1. Rb5KAu6 (Immm, #71): r²SCAN unit cell volume (24 atoms) 807.6 Å³, volume per atom 33.65 Å³
2. Cd4PTe2Br (Pmm2, #25): GGA-PBEsol unit cell volume (8 atoms) 254.3 Å³
3. BaGaF5 (P21, #4): r²SCAN unit cell volume (28 atoms) 393.7 Å³, volume per atom 14.06 Å³
4. AgAu2Sc6Ga3O15 (Cmc21): r²SCAN unit cell volume 1325 Å³, number of atoms in the cell 108
5. KTlTe2 (I4/mcm, #140): PET-OMat-S (machine-learned potential) unit cell volume (Z = 4) 594.2 Å³
6. Ca3Cd2 (Immm): PET-OMAD-S (machine-learned potential) unit cell volume 303.8 Å³, number of atoms in the cell 10
7. Ga2AlP2Sb (P3m1, #156): MACE-MPA-0 (machine-learned potential) unit cell volume (6 atoms) 140.5 Å³
8. HfSnSi2O8 (I-4m2, #119): SG4 unit cell volume (Z = 2) 256.9 Å³
9. LaMo2Si2C (P4/mmm): BEEF-vdW unit cell volume (6 atoms) 98.80 Å³
10. CaScPd2 (P4/mmm, #123): r²SCAN unit cell volume (Z = 1) 78.92 Å³
11. TlCaI3 (R3c): HSEsol unit cell volume (hexagonal axes, 30 atoms) 1266 Å³
12. WMo2 (Cmme, #67): r2SCAN+SOC unit cell volume 188.8 Å³, number of atoms in the cell 12
13. CsOH (P21/m, #11): r2SCAN+rVV10 unit cell volume 114.4 Å³, number of atoms in the cell 6
14. BiPd (P63/mmc): r²SCAN unit cell volume 90.84 Å³, number of formula units Z 2, volume per atom 22.71 Å³
15. Ta2HSe4 (R3m, #160): r²SCAN unit cell volume (hexagonal axes) 426.3 Å³, number of formula units Z 3
16. Sn4Zn2SeTe5 (P3m1): GGA-PBEsol unit cell volume 328.3 Å³, number of atoms in the cell 12
17. ordered Cs0.25Na0.75I (Pm-3m, #221): GGA-PBEsol unit cell volume 328.7 Å³, number of atoms in the cell 8
18. NaZr2BiTe2 (R-3m, #166): MACE-MPA-0 (machine-learned potential) unit cell volume (hexagonal axes, Z = 3) 508.5 Å³, volume per atom 28.25 Å³
19. Na2HfS3 (C2/m, #12): r²SCAN unit cell volume (Z = 4) 497.8 Å³, volume per atom 20.74 Å³
20. Mg8VO9 (I4/mmm): r²SCAN unit cell volume 337.7 Å³, number of formula units Z 2, volume per atom 9.380 Å³
21. ordered Sc0.5Al0.5N (P4/mmm, #123): r²SCAN unit cell volume (4 atoms) 40.03 Å³
22. YPb3S4 (Pm-3m, #221): GGA-PBEsol unit cell volume 196.6 Å³, number of atoms in the cell 8, volume per atom 24.58 Å³
23. FeCoAl (P3m1, #156): r²SCAN unit cell volume 69.78 Å³, number of atoms in the cell 6, volume per atom 11.63 Å³
24. MoRu (R-3m): rSCAN unit cell volume (hexagonal axes, 6 atoms) 87.59 Å³
25. BaMnC (P4/nmm, #129): r2SCAN+rVV10 unit cell volume 122.3 Å³, number of formula units Z 2
26. MgBe2As2 (P-3m1, #164): rSCAN unit cell volume 79.10 Å³, number of formula units Z 1
27. ordered Zr0.5Ti0.5S2 (P2/m, #10): HSE06+D3 unit cell volume (6 atoms) 127.4 Å³
28. PbNi6Mn2Te3O18 (P63/m): r2SCAN+U unit cell volume (Z = 2) 662.4 Å³
29. AuB (P4/nmm, #129): GGA-PBEsol unit cell volume 48.54 Å³, number of atoms in the cell 4, volume per atom 12.13 Å³
30. Te2Se (R3m): r2SCAN+D4 unit cell volume (hexagonal axes) 280.2 Å³, number of formula units Z 3
31. TaC (Cmcm, #63): r²SCAN unit cell volume (Z = 4) 98.64 Å³
32. TiVWN3 (P3m1, #156): SevenNet-0 (machine-learned potential) unit cell volume 58.44 Å³, number of formula units Z 1, volume per atom 9.740 Å³